TiZn6Rh (space group Fm-3m) / PBEsol+SOC (remark: doubtful: it includes the strain energy of another functional's geometry) / ΔH_f: -0.18 eV/atom
V5Fe6Sn (space group Immm) / r2SCAN / plasma frequency ω_p: 2.76 eV / RMS Fermi velocity: 2.39 ×10⁵ m/s / λ × ρ_0: 17.7 ×10⁻¹⁶ Ω m² / smallest principal plasma frequency: 1.96 eV / Drude plasma energy (maximum over directions): 3.09 eV / figure of merit ρλ along the optimal transport axis: 13.4 ×10⁻¹⁶ Ω m²
SrAl3(BO3)4 (space group R32, rhombohedral) / r2SCAN / average Bader volume per Sr atom: 14.9 Å^3 / average Bader volume per Al atom: 3.2 Å^3 / average Bader volume per B atom: 1.4 Å^3 / average Bader volume per O atom: 13.1 Å^3
Ca4CuAg3 (space group Pmm2) / r2SCAN / energy width ΔE of the hyperbolic window: 0.00 eV / average interband ε₂ between 800 and 2500 nm: 27
Ti2SnO5 (space group P2_1/m, monoclinic) / r2SCAN / G-modulus: 34 GPa / Young's modulus: 80 GPa
AlNbO4 (space group P21/c) / r2SCAN (remark: doubtful) / effective mass of electrons: 0.79 m_0
C5H6N4O (space group P21/c) / r2SCAN+rVV10 / energy above hull (E_hull): 282 meV/atom / crystal binding energy relative to isolated atoms: 4.74 eV/atom / ρ: 1.63 g/cm3
C8H2O4Cl4 (space group P2_1/c, monoclinic) / r2SCAN with spin–orbit coupling / spin-orbit-induced spin splitting in the valence band: 0.00 meV / valence-band spin-splitting strength α_v: 0.00 eV Å / spin splitting Δ_CB: 0.00 meV / CB spin-splitting coefficient α: 0.00 eV Å
LiBaPuBr6 (space group P-31c, trigonal) / r2SCAN+U / magnitude of the Pu spin magnetic moment with spin-orbit coupling: 4.65 μB / total spin magnetic moment with spin-orbit coupling: 4.86 μB per formula unit
SrMg14MnO16 (space group Pmmm) / r2SCAN+U / magnitude of e²qQ/h at the Mn site: 66.3 MHz / frequency of the uppermost Mn NQR line: 19.3 MHz
W2Ga3Al4 (space group C2/m, monoclinic) / r2SCAN / real part of the dielectric constant at a wavelength of 633 nm: 15 / imaginary part of the dielectric constant at a wavelength of 633 nm: 20
HgZrTeO6 (space group P-31c, trigonal) / r2SCAN / energy above hull (E_hull): 67 meV/atom / crystal binding energy relative to isolated atoms: 4.56 eV/atom / ρ: 7.02 g/cm3 / formation energy E_f calculated with spin–orbit coupling (SOC): -1.720 eV/atom